Computed values

## HfTe2 (space group #166)
r2SCAN+rVV10 results
strain ε of the layer when freed from the bulk: 0.2 %
d_interlayer (bulk): 6.96 Å
shortest interlayer contact: 4.16 Å

## TaBS (space group #166)
r2SCAN+rVV10 results
strain ε of the layer when freed from the bulk: 0.0 %
d_interlayer (bulk): 9.49 Å
shortest interlayer contact: 3.61 Å

## AlBS3 (space group Cmc21)
r2SCAN+rVV10 results
strain ε of the layer when freed from the bulk: 0.0 %
d_interlayer (bulk): 9.22 Å
shortest interlayer contact: 3.80 Å